DFT results

LiErPdSn (F-43m) / a learned potential, quasi-harmonic to first order, at constant pressure, on a structure that the potential relaxed and DFT didn't / heat capacity at constant pressure at 300 K by a learned potential 94.8 J/(mol K)
LaAsO4 (I41/amd) / a learned potential, quasi-harmonic to first order, at constant pressure, without any electrons' part, on a structure that the potential relaxed and DFT didn't / heat capacity at constant pressure at 300 K by a learned potential 111.6 J/(mol K)
MoTcP2 (P-6m2) / a learned potential, quasi-harmonic to first order, at constant pressure, without any electrons' part, on a structure that the potential relaxed and DFT didn't / heat capacity at constant pressure at 300 K by a learned potential 85.2 J/(mol K)
CuAlSnS4 (Imma) / a learned potential, quasi-harmonic to first order, at constant pressure, without any electrons' part, on a structure that the potential relaxed and DFT didn't / heat capacity at constant pressure at 300 K by a learned potential 156.1 J/(mol K)
Cs4SnTe4 (I-42m) / a learned potential, quasi-harmonic to first order, at constant pressure, on a structure that the potential relaxed and DFT didn't / heat capacity at constant pressure at 300 K by a learned potential 226.8 J/(mol K)
ZrNb3C4 (R-3m) / a learned potential, quasi-harmonic to first order, at constant pressure, without any electrons' part, on a structure that the potential relaxed and DFT didn't / heat capacity at constant pressure at 300 K by a learned potential 148.0 J/(mol K)
Al2O3 (C2/m) / a learned potential, quasi-harmonic to first order, at constant pressure, without any electrons' part, on a structure that the potential relaxed and DFT didn't / heat capacity at constant pressure at 300 K by a learned potential 79.0 J/(mol K) [experimental value: Al2O3 (sapphire, R-3c): heat capacity = 77.9 J/(mol K) (298 K)]
Ca3TlBi2 (Immm) / a learned potential, quasi-harmonic to first order, at constant pressure, on a structure that the potential relaxed and DFT didn't / heat capacity at constant pressure at 300 K by a learned potential 151.2 J/(mol K)
CuMn2AlTe4 (I-42m) / a learned potential, quasi-harmonic to first order, at constant pressure, without any electrons' part, on a structure that the potential relaxed and DFT didn't / heat capacity at constant pressure at 300 K by a learned potential 190.4 J/(mol K)
Zn2VO4 (Imma) / a learned potential, quasi-harmonic to first order, at constant pressure, without any electrons' part, on a structure that the potential relaxed and DFT didn't / heat capacity at constant pressure at 300 K by a learned potential 137.2 J/(mol K)
Sc2ZrS5 (C2/m) / a learned potential, quasi-harmonic to first order, at constant pressure, without any electrons' part, on a structure that the potential relaxed and DFT didn't / heat capacity at constant pressure at 300 K by a learned potential 179.2 J/(mol K)
Ag2ZnIn (Pmmn) / a learned potential, quasi-harmonic to first order, at constant pressure, on a structure that the potential relaxed and DFT didn't / heat capacity at constant pressure at 300 K by a learned potential 102.8 J/(mol K)
La8CN6 (Fm-3m) / a learned potential, quasi-harmonic to first order, at constant pressure, on a structure that the potential relaxed and DFT didn't / heat capacity at constant pressure at 300 K by a learned potential 348 J/(mol K)
SiOS (I41/a) / a learned potential, quasi-harmonic to first order, at constant pressure, without any electrons' part, on a structure that the potential relaxed and DFT didn't / heat capacity at constant pressure at 300 K by a learned potential 52.5 J/(mol K)
Ti2OH (R-3m) / a learned potential, quasi-harmonic to first order, at constant pressure, without any electrons' part, on a structure that the potential relaxed and DFT didn't / heat capacity at constant pressure at 300 K by a learned potential 68.4 J/(mol K)